First-principles data

At the r2SCAN+rVV10 level, monoclinic Cs3Tb2TmS6 (space group C2/m) shows a hole eff. mass (b direction) of 0.69 m0, an a-axis hole mass mh,a of 0.70 m0 and an effective mass of holes along c* of 4.9 m0. At the r2SCAN level, orthorhombic Ca4NF5 (space group Immm) shows an a-axis hole mass mh,a of 1.2 m0 and a hole eff. mass (b direction) of 12 m0. According to r2SCAN, orthorhombic NaCuTiS3 (space group Pnma) has a hole eff. mass (b direction) of 0.45 m0 and a c-axis hole effective mass of 1.5 m0. At the r2SCAN level, rhombohedral K2BaBe2H8 (space group R-3m) shows an ab-plane hole mass of 5.3 m0 and a c-axis hole effective mass of 1.7 m0. At the r2SCAN+rVV10 level, monoclinic C11H11N3O2 (space group Cc) shows a hole eff. mass (b direction) of 11 m0 and a c-axis hole effective mass of 15 m0. According to r2SCAN, AuIn2PuO8 (space group C2/m) has a hole eff. mass (b direction) of 1.4 m0, a hole eff. mass (3° from bc-plane normal) of 10 m0 and a mh* (3° from c) of 38 m0. According to r2SCAN+U, orthorhombic LiTiF4 (space group Cmmm) has a c-axis hole effective mass of 8.0 m0. According to r2SCAN+U, triclinic SrV3(BO3)4 (space group P1) has a mh* at 4° from [10−1] of 3.7 m0, a mh* at 4° from [101] of 7.2 m0 and a hole mass 3° off the (010) normal of 44 m0.